DFT results

Formula & Case & Theory & Effective volume of one added aluminum atom [Å^3] & net spin moment change of the simulation cell after inserting one aluminum atom [μB] \\
\hline
beta-NaFeO2-type MgSnN$_{2}$ & Al at an interstitial site & r2SCAN & 26.6 & 0.00 \\